compound  symmetry  theory  result
orthorhombic LiTlSSe  I2₁2₁2₁  BLYP  volume of the unit cell 453.9 Å³; number of atoms in the cell 16; volume per atom 28.37 Å³
monoclinic V₈Al  C2/m  GAM  conventional cell volume 247.4 Å³; number of atoms in the cell 18